DFT-LDA predicts that Hg3Sb2BrCl (space group P1, no. 1) (remark: doubtful: the cell and its end members may not have kept one structure) has an energy of mixing ΔE_mix (reference states: Hg3Sb2Br2 and Hg3Sb2Cl2, both in space group P-1) of 1.490 meV atom⁻¹.